{"compound": "CoO2", "space_group": "Pnnm", "system": "double counting: following, kelvin: 600", "method": "PBEsol+DMFT at 600 K", "smaller of the magnetic-ion shares of the valence and conduction band edge states in DMFT, taken as 0 when no gap exists or a wide band sets it [%]": 0.0, "electronic heat capacity coefficient by DMFT [mJ/(mol K²)]": 18.9}
{"compound": "O3Pd2", "space_group": "R-3c", "system": "double counting: following, kelvin: 600", "method": "PBEsol+DMFT at 600 K", "smaller of the magnetic-ion shares of the valence and conduction band edge states in DMFT, taken as 0 when no gap exists or a wide band sets it [%]": 0.0, "electronic heat capacity coefficient by DMFT [mJ/(mol K²)]": 13.0}